DFT results

Compound; Symmetry; Method; Remark; Result
B24Co7Fe62Hf7 glass; -; r2SCAN; a learned potential made the glass; volumetric mass density 8.30 g/cm³
B2 Nb1 Ti1; Pm, No. 6; r2SCAN; -; "crystal density 6.132 g/cm³; mean NN distance 2.110 Å; average nearest-neighbor distance around Nb (CN = 7) 2.418 Å; average nearest-neighbor distance around Ti (CN = 7) 2.411 Å"
VCr2Cu; P4mm; r2SCAN; -; "crystal density 7.09 g/cm³; ΔE vs. competing phases 63 meV/atom; cohesive energy per atom 3.82 eV/atom; DOS(EF) 0.49 per eV per atom"
As1 Au1 Cs2; Cmcm, No. 63; HSE06; -; "crystal density 5.887 g/cm³; mean NN distance 3.118 Å; lattice parameter along the a axis 11.19 Å; unit-cell parameter b 7.878 Å; unit-cell edge length c 6.881 Å; As-site bond length averaged over the 2 nearest neighbours 2.502 Å"
Cd1 Hg1 Se3 Te1 Zn2; Cm, No. 8; HSE06; -; "crystal density 6.091 g/cm³; mean NN distance 2.546 Å; lattice parameter along the a axis 15.82 Å; unit-cell parameter b 4.263 Å; unit-cell edge length c 7.392 Å; conventional unit-cell parameter β 117.8 deg"
Pt3 Te8; R-3, No. 148; r2SCAN+rVV10; -; crystal density 9.66 g/cm³
C1 Nb1 Ta1; Pnma, No. 62; r2SCAN; -; "crystal density 11.35 g/cm³; cohesive energy per atom 7.96 eV/atom; DOS(EF) 0.191 per eV per atom"
ordered MgTe0.2Se0.8; I4/mmm, No. 139; r2SCAN; -; "crystal density 4.32 g/cm³; ΔE vs. competing phases 53 meV/atom; cohesive energy per atom 3.43 eV/atom"
Si37Zr63 glass; -; r2SCAN; a learned potential made the glass; "mass per unit volume 5.734 g/cm³; mean coordination 11.813; mean nearest-neighbour bond distance 3.032 Å; E_form -0.587 eV/atom"
Bi2 Cd1; Pnnm, No. 58; r2SCAN+rVV10; -; "crystal density 9.63 g/cm³; ΔE vs. competing phases 77 meV/atom; cohesive energy per atom 2.06 eV/atom; DOS(EF) 0.47 per eV per atom"
Ir3 Os3 W2; P2_1/m, No. 11; PBEsol; -; "crystal density 21.97 g/cm³; ΔE vs. competing phases 125 meV/atom; DOS(EF) 0.61 per eV per atom"
La8 Lu1 Na1 O26 Si6; P3, No. 143; r2SCAN; -; "crystal density 5.44 g/cm³; cohesive energy per atom 6.82 eV/atom"